- tetragonal Cu3HgZn2GaGeTe8 [P-4, #81]: DFT-HSE06 cell volume V 457.8 Å³, number of formula units Z 1
- trigonal Lu4O5S [P-3m1, #164]: DFT-r2SCAN cell volume V 139.6 Å³, number of formula units Z 1, volume per atom 13.96 Å³
- monoclinic Ca2AuZn3 [Cm, #8]: DFT-r2SCAN cell volume V 250.7 Å³, number of atoms in the cell 12
- rhombohedral cesium hexafluoroosmate(V) [R-3, #148]: PET-OMat-S (machine-learned potential) cell volume V (hexagonal axes) 468.0 Å³, number of atoms in the cell 24
- orthorhombic SrCaIr2Al6 [Amm2, #38]: r²SCAN+rVV10 cell volume V 398.2 Å³, number of formula units Z 2, volume per atom 19.91 Å³
- tetragonal ZrAl2Ge [I4/mmm, #139]: DFT-r2SCAN cell volume V (8 atoms) 138.3 Å³, volume per atom 17.29 Å³
- Hf3Sc2Zn [P4/mmm]: vdW-DF3-opt2 cell volume V (6 atoms) 123.8 Å³
- tetragonal Ta2NbBi [P4/mmm, #123]: r²SCAN+rVV10 cell volume V 258.4 Å³, number of atoms in the cell 12
- orthorhombic HgInNO [Pmc21, #26]: r²SCANh cell volume V (8 atoms) 132.1 Å³
- rhombohedral PrYMg6 [R-3m, #166]: DFT-r2SCAN cell volume V (hexagonal axes, 24 atoms) 601.2 Å³
- In2SnS5 [P1]: HISS cell volume V (Z = 1) 240.3 Å³
- monoclinic In5Te4Se4 [P2/m, #10]: r²SCAN+rVV10 cell volume V 404.3 Å³, number of atoms in the cell 13
- NH6AsO4 [I-42d]: vdW-DF2 cell volume V 477.1 Å³, number of formula units Z 4, volume per atom 9.940 Å³
- tetragonal Cs4InCrCl8 [I4/mmm, #139]: r²SCAN+U cell volume V (Z = 2) 1508 Å³, volume per atom 53.87 Å³
- triclinic Ba7Sr9(O2)16 [P1, #1]: DFT-r2SCAN cell volume V 746.4 Å³, number of formula units Z 1, volume per atom 15.55 Å³
- cubic Ba2TiGeO6 [Fm-3m, #225]: rigid-ion Morse (force field) cell volume V (40 atoms) 496.4 Å³, volume per atom 12.41 Å³
- monoclinic Ti2Ta3Si4 [P21/c, #14]: DFT-PBEsol cell volume V 276.8 Å³, number of atoms in the cell 18
- CuAgP2N4 [I-4]: MACE-MPA-0 (machine-learned potential) cell volume V (16 atoms) 167.0 Å³, volume per atom 10.44 Å³
- orthorhombic Hf2CoN [Cmcm, #63]: DFT-r2SCAN cell volume V 220.5 Å³, number of formula units Z 4
- trigonal Tl2Ga2SSe3 [P3m1, #156]: PBE+D3(BJ) cell volume V 212.9 Å³, number of formula units Z 1
- MnBr2 [P-3m1]: optB86b-vdW cell volume V 78.75 Å³, number of formula units Z 1
- rhombohedral boron nitride [R3m, #160]: optB86b-vdW cell volume V (hexagonal axes) 160.4 Å³, number of atoms in the cell 18
- orthorhombic Mg2Pt4AlGa3 [Fmm2, #42]: DFT-r2SCAN cell volume V (80 atoms) 1334 Å³, volume per atom 16.67 Å³
- monoclinic Sc2O2Te [P21/m, #11]: DFT-r2SCAN cell volume V 170.7 Å³, number of atoms in the cell 10